First-principles data

compound; symmetry; functional; remark; result
Ag2PtIrLa4; No. 10; r²SCAN; -; "cell volume (8 atoms) 233.2 Å³; volume per atom 29.15 Å³"
SnTiO4; No. 119; HSE; -; "unit cell volume 150.0 Å³; number of formula units Z 2"
Cd2CaC3N6; No. 12; GGA-PBEsol; doubtful: it relaxed to a cell whose proportions differ from the given one's by over 8%; "unit cell volume (24 atoms) 322.9 Å³; volume per atom 13.45 Å³"
CaZn26OS26; P1; r²SCAN; -; "unit-cell volume 1054 Å³; number of atoms in the cell 54; volume per atom 19.52 Å³"
VZnAs; C2; MACE-MPA-0 (machine-learned potential); -; "volume of the conventional unit cell (Z = 6) 263.5 Å³; volume per atom 14.64 Å³"
greenockite (CdS); -; CHGNet 0.3.0 (machine-learned potential); -; "conventional cell volume (4 atoms) 104.9 Å³; volume per atom 26.23 Å³"
Nb2TaTe5; No. 12; r2SCAN+rVV10; -; unit cell volume (96 atoms) 2563 Å³
Ni2ZrSc; No. 225; GGA-PBEsol; -; "unit-cell volume 248.8 Å³; number of atoms in the cell 16"